Crystal  Symmetry  System  Functional  Remark  Result
Ru2RhPt6 intermetallic  C2/m  -  r2SCAN  -  N(EF) with SOC 1.28 per eV per atom; SOC-corrected cohesive energy 5.36 eV per atom
Li6PO5I  F-43m  -  PBEsol  -  softest optical mode frequency at q = 0 (negative if unstable) 120.9 cm⁻¹; average ε∞ 3.169; n_avg (long-wavelength limit, mean over directions) 1.780; birefringence (ne − no) 0.000
BiSF  P63mc  -  r2SCAN  -  first-neighbor distance r(Bi–F) 2.46 Å; first-neighbor distance r(Bi–S) 2.75 Å
ZnMn2SiS5  Cmm2  -  r²SCAN+rVV10  -  max. atomic moment 4.10 Bohr magnetons; μ0M 0.00 T; energy change from FM to the most stable non-FM ordering -125 meV per magnetic atom
monoclinic HfO2  P21/c  Y on Hf's site next to Zr on Hf's site  r2SCAN  -  pairing energy (Y_Hf^{-} + Zr_Hf^{0} ⇌ (Y_Hf–Zr_Hf)^{-}, positive means attraction) 0.01 eV
potassium yttrium neptunium sulfide (K4Y3NpS8)  R-3m  -  r²SCAN+rVV10  -  number of 3p electrons per sulfur atom in filled states 4.9; band center ε_3p − E_VBM of occupied S states -3.10 eV
non-crystalline NbTiSiTeOx (Nb:Ti:Si:Te = 62:20:7:11)  -  -  r²SCAN+rVV10  a learned potential made the glass; this method failed its lab check; its conductivities tend to be low  vibrational thermal conductivity at 600 K in the Allen–Feldman model 0.927 W/mK
lithium copper scandium telluride (Li2Cu2ScTe4)  P-3m1  -  optB86b-vdW  -  formation energy per atom -0.72 eV per atom
La3Co2C2N3  I4/mmm  -  r2SCAN  -  bulk modulus 169 GPa
Fm-3m YB12 (111)/R-3 CrCl3 (0001)  -  -  r²SCAN+rVV10  -  minimum interfacial distance 3.16 Å
GaAl2As2Sb  Imm2  neutral Al vacancy, 30-atom cell, from the pure elements  optB88-vdW  doubtful: it includes the strain energy of another functional's geometry  E_form 3.19 eV
Sr2TeF2  I4/mmm  (101) surface  r2SCAN  perhaps lowered by a distortion  specific surface energy 0.60 J/m²
LaCu4Au intermetallic  F-43m  -  r2SCAN  -  mean Bader charge on lanthanum atoms 1.44 e; mean Bader charge on copper atoms -0.16 e; mean Bader charge on gold atoms -0.80 e
gadolinium aluminum oxide (GdAlO3)  R-3c  -  r2SCAN  -  rms atomic displacement of gadolinium per Cartesian direction at 0 K 0.032 Å; rms atomic displacement of aluminum per Cartesian direction at 0 K 0.040 Å; rms atomic displacement of oxygen per Cartesian direction at 0 K 0.054 Å
WNiRh intermetallic  Imm2  -  r2SCAN  -  W 5d projected DOS at the Fermi level (states/eV per W atom) 0.68; Ni 3d projected DOS at the Fermi level (states/eV per Ni atom) 0.67; Rh 4d projected DOS at the Fermi level (states/eV per Rh atom) 0.42
LuZnPO  R-3m  -  HSE06  -  calculated min. direct gap 1.85 eV
lanthanum rhodium tin arsenide (La2Rh4SnAs3)  P-4m2  -  r2SCAN  -  volume-specific absorption cross-section σ_abs/V of a small sphere in H₂O (400–700 nm) 18 μm²/μm³; volume-specific absorption cross-section σ_abs/V of a small sphere in H₂O (700–1350 nm) 6.6 μm²/μm³
tantalum titanium carbide (TaTi3C4)  Cmmm  -  HISS  -  density of states within about 0.4 eV of the Fermi energy 0.162 states/eV per atom
PHF4  P21/c  -  r²SCAN+rVV10  -  P-site Vzz -8.94 ×10²¹ V/m²; asymmetry parameter η of the P EFG tensor 0.37; H-site Vzz 1.72 ×10²¹ V/m²; asymmetry parameter η of the H EFG tensor 0.02; absolute value of the nuclear quadrupole coupling constant of hydrogen 0.119 MHz; maximum hydrogen nuclear quadrupole resonance (NQR) frequency 0.090 MHz
YMg2Au intermetallic  Cmcm  -  r2SCAN  -  bare conduction-electron plasma energy Ep 4.11 eV; minimum unscreened plasma energy over polarizations 3.64 eV; lowest plasmon frequency 11.22 eV; −Re(ε)/Im(ε) at a wavelength of 633 nm 0.65; solar absorptance of an opaque sample 33 %; visible light transmittance of a 10 nm film 26 %
Amm2 KNbO3 (010)/Pbam PbZrO3 (001)  -  -  r²SCAN+rVV10  -  ideal work of separation 0.835 J/m²; minimum interfacial distance 2.16 Å; interface dipole potential step ΔV -0.837 eV
calcium arsenide (CaAs2)  P21/m  -  r2SCAN  -  elastic constant C44 38.8 GPa; elastic constant C55 23.7 GPa; elastic constant C66 41.1 GPa; elastic constant C15 -7.5 GPa; elastic constant C25 4.3 GPa; elastic constant C35 -5.1 GPa
lithium barium nitride (LiBa2N)  P42/nmc  (101) face, Li-terminated, with 2 Ba beneath  r²SCAN+rVV10  -  WF 2.50 eV
LaRb3Sb2O8  P-3m1  -  r2SCAN  -  distance to the convex hull 59 meV atom⁻¹; cohesive energy Ec 4.46 eV per atom; density 4.62 g/cm^3; E_form (SOC) -2.032 eV per atom
Sc2O2S  P63/mmc  positive charge carriers (holes)  HSE06+SOC  -  highest power factor normalised by the relaxation time at 300 K 13 ×10¹⁰ W/(m K² s); highest power factor normalised by the relaxation time at 600 K 33 ×10¹⁰ W/(m K² s); highest power factor normalised by the relaxation time at 900 K 50 ×10¹⁰ W/(m K² s)
lanthanum scandium oxide (LaScO3)  R-3c  n-type conduction  HSE06+SOC  -  600 K Seebeck coefficient when doped to 1e+18 carriers per cubic centimeter -631 μV/K; 600 K Seebeck coefficient when doped to 1e+19 carriers per cubic centimeter -434 μV/K; 600 K Seebeck coefficient when doped to 1e+20 carriers per cubic centimeter -252 μV/K; 600 K Seebeck coefficient when doped to 1e+21 carriers per cubic centimeter -127 μV/K
Ag3Bi intermetallic  Pmmn  -  HSE06  -  calculated band gap Eg 0.00 eV
Nb12O29  C2/m  -  r2SCAN  -  formation energy per atom -2.88 eV per atom
scandium indium sulfide (Sc2InS)  P63/mmc  -  PBEsol  -  formation energy per atom -1.27 eV per atom
BiTeSe  C2/m  at 600 K  r²SCAN+rVV10  -  phonon thermal conductivity (κph) 0.79 W/mK; isotopically pure κph 0.80 W/mK; lattice thermal conductivity at a crystallite size of 100 nm 0.64 W/mK; lattice thermal diffusivity 0.60 mm²/s; volumetric heat capacity at constant volume 1.33 MJ/(m³ K); heat-capacity-weighted mean anharmonic linewidth relative to frequency (%) 6.1
lithium niobium oxide (Li3NbO4)  C2/m  -  r2SCAN  -  distance to the convex hull 62 meV atom⁻¹; cohesive energy Ec 5.38 eV per atom; density 3.97 g/cm^3
La2TiPt4Ga3  P-4m2  -  r2SCAN  -  g(EF) 0.68 per eV per atom